Calculated properties

r²SCAN gives K3Ag2Zr4F23 (P21/c) a d_NN(Zr–F) of 1.99 angstrom, a d_NN(Ag–F) of 2.05 angstrom and a d_NN(K–F) of 2.61 angstrom.

PBEsol+DMFT gives MoCo2Pt (I-4m2) a largest persistent d-electron local moment in the paramagnet of 0.620 μB, a max. d-shell μ_inst of 1.790 μB and a quasiparticle mass renormalization of 1.758.

r2SCAN+rVV10 predicts that C6H2KN3O7 (P2_1/m) has a computed band-gap energy of 1.96 eV.

r²SCAN predicts that PbTaSe2 (P-6m2) has a bare plasma frequency ω_pl of 4.04 eV, a √⟨v_F²⟩ of 6.31 ×10⁵ m/s, a ρ_0 × λ of 21.3 ×10⁻¹⁶ Ω m², a plasma frequency along the direction where it is lowest of 2.33 eV, a highest plasma frequency ω_p in any direction of 4.67 eV and a ρλ product along the best axis of 16.4 ×10⁻¹⁶ Ω m².